{"compound": "Ga12Zr", "space_group": "Fm-3m", "method": "r2SCAN+rVV10+SOC", "cell volume (52 atoms) [Å³]": 1130}